Simulation summary

Q: What does DFT (r2SCAN) give for C6H15BrN3NaO3 (P31c)?
A: The powder d is 0.40 pm/V, the largest d with pump and harmonic polarised alike is 0.63 pm/V and the Miller ratio is 0.083 pm/V.